First-principles data

According to r²SCAN, Cu₄ScSe₄ (space group I4̄2m, tetragonal) has an interband ε2 (3 eV) of 7.9 and an interband ε2 (5 eV) of 5.7.
At the r2SCAN+rVV10 level, AsS glass (atomic ratio As:S = 43:57) (remark: a learned potential made the glass; its conductivities tend to be high) shows a Cahill-Pohl minimum thermal conductivity at 300 K of 0.31 W/(m K), a Cahill-Pohl minimum thermal conductivity at high temperature of 0.32 W/(m K), a longitudinal speed of sound of 2.47 km/s and a transverse speed of sound of 1.34 km/s.
At the GGA-PBEsol level, a Cd-on-Al substitution (4-fold site) in SrAg₂Al₂ (space group Cmme, orthorhombic) (substituted fraction x = 1/12) shows a substitution energy of 0.22 eV.
At the r2SCAN+rVV10 level, Zr(HPO₃)₂ (space group P3̄m1, trigonal) shows an electrons per atom (filled shells, O 2p) of 5.0 and a band centre from the valence band top (filled shells, O 2p) of -2.72 eV.
At the r²SCAN level, SrCd₂P₂ (space group P3̄m1, trigonal) shows an energy of formation of -0.75 eV per atom.
According to r²SCAN, ordered Sr₀.₅Ca₀.₅Cu₂Al (space group P6̄m2, hexagonal) has a daylight through a 10 nm film of 48 %, a width of hyperbolic range of 0.15 eV and a mean interband ε2 from 800 to 2500 nm of 13.
At the GGA-PBEsol level, ordered PTeSe₀.₅S₀.₅ (space group P1̄, triclinic) shows an energy of formation of 0.01 eV per atom.
According to r²SCAN, the ordered SrIn₀.₅Ga₃.₅(100) surface (space group P4̄m2, tetragonal) (outermost layer SrInGa₃, subsurface SrGa₄) has a work function of 3.80 eV.
According to a thermal average over PBEsol's bands (fitted to HSE06's, with spin-orbit coupling), NaScTe₂ (space group R3̄m, rhombohedral) has a holes' conductivity mass on HSE06's bands of 0.301 mₑ.
At the r²SCAN level, Cu₂PdF₆ (space group C2/c, monoclinic) shows an energy above hull of 112 meV/atom, a cohesive energy of 3.49 eV/atom and a density of 4.80 g/cm³.
At the r²SCAN level, Zr₂₅Pd₃Ge₁₂ (space group P6₃/mcm, hexagonal) shows a volume of 19.9 Å³ per atom.
According to r2SCAN+rVV10, LiPaBr₅ (space group C2/c, monoclinic) has an energy above hull of 70 meV/atom, a cohesive energy of 3.91 eV/atom, a density of 4.35 g/cm³ and a formation energy with spin-orbit coupling of -1.633 eV/atom.
According to r2SCAN+rVV10 with HSE06 band edges, a P-on-S substitution in AsS (space group Pbcn, orthorhombic) (position 8d, fractional coordinates 0.12, 0.07, 0.67, growth limit with the lowest E_form for this defect) (remark: further charges may be stable) has a formation energy with Fermi level in mid gap of 0.76 eV.
At the r2SCAN+rVV10 level, C₁₄H₁₄IN₃ (space group P1̄, triclinic) shows a field gradient Vzz (I) of -2.57 ×10²¹ V/m², a field gradient's asymmetry (I) of 0.96, a quadrupole coupling size (I) of 42.7 MHz and a highest NQR line (I) of 11.4 MHz.
According to r2SCAN+rVV10, La4Cu3Sb8 (space group P-4m2) has a nearest neighbours (Cu–Sb) of 2.55 Å, a nearest neighbours (Sb–Sb) of 3.10 Å, a nearest neighbours (La–Cu) of 3.22 Å and a nearest neighbours (La–Sb) of 3.27 Å.
According to r²SCAN, TiTaWAl (space group P4mm) has a resistivity from phonons at 300 K (in the basal plane) of 44.99 μΩ cm, a resistivity from phonons at 300 K (along c) of 61.10 μΩ cm, an electron-phonon coupling constant λ of 0.508 and an electrons' mean free path at 300 K of 4.589 nm.